Calculated properties

r2SCAN meta-GGA run on NaYZn2Ga2 [P-3m1] finished: unit-cell volume = 122.2 Å³, number of formula units Z = 1
HSE06 hybrid DFT run on TlThF5 [Amm2] finished: unit-cell volume = 258.9 Å³, number of formula units Z = 2
r2SCAN meta-GGA run on ordered CdSe0.2Te0.8 [Imm2] finished: unit-cell volume (20 atoms) = 677.9 Å³
DFT-LDA run on CdZn4O5 [Immm] finished: unit-cell volume = 200.9 Å³, number of formula units Z = 2, volume per atom = 10.04 Å³
r²SCAN+rVV10 run on Be2GeSe4 [I-4] finished: unit-cell volume (Z = 2) = 284.9 Å³
SevenNet-0 (machine-learned potential) run on Y9Al3S2O [P-3m1] finished: unit-cell volume = 384.3 Å³, number of atoms in the cell = 15
SevenNet-0 (machine-learned potential) run on cadmium indium oxide (CdIn2O4) [R3m] finished: unit-cell volume (hexagonal axes) = 2436 Å³, number of atoms in the cell = 168
rev-vdW-DF2 run on BCl3 [P63/m] finished: unit-cell volume = 203.1 Å³, number of atoms in the cell = 8